Task: estimate the r²SCAN+U result for Cr2NiCuO8 (C2/m, No. 12).
Answer: mean spins with what they induce (Cu) 1 μB and mean spins with what they induce (Ni) 2 μB